We ran SCAN+rVV10 on PtSnTe3S [P3m1, #156] (-0.5% uniaxial strain along [11-20]) and found that its density of states within about 0.2 eV of the Fermi level is 0.423 states/eV per atom, its energy relative to the unstrained cell is 0.061 meV/atom and its uniaxial stress, positive in tension is -0.333 GPa.
We ran r²SCAN+rVV10 on Rb2Tl2Cl5 [Ima2, #46] and found that its mean Bader charge (Rb) is 0.88 e, its mean Bader charge (Tl) is 0.87 e and its mean Bader charge (Cl) is -0.70 e.
We ran r2SCAN meta-GGA on MgInAlS4 [I-4, #82] (at 300 K) and found that its lattice thermal conductivity (a) is 7.2 W/(m K), its lattice thermal conductivity (b) is 7.2 W/(m K) and its lattice thermal conductivity (c) is 9.5 W/(m K).
We ran r²SCAN+rVV10 on a random alloy of Mo0.85Mn0.15Te2 [P63/mmc] and found that its mixing energy is 46.1 meV/atom, its interaction parameter is 1.085 eV per shared site, its density is 7.38 g/cm³ and its volume above Vegard's law is -0.5 %.